Calculated properties

| Formula | Symmetry | Theory | Remark | Energy of mixing ΔE_mix (reference states: Ba2SiS4 and Ba2SnS4, both in space group P21/m) [meV/atom] |
|---|---|---|---|---|
| Ba4SnSiS8 | Pm, #6 | HSE06 | doubtful: it includes the strain energy of another functional's geometry | 8.572 |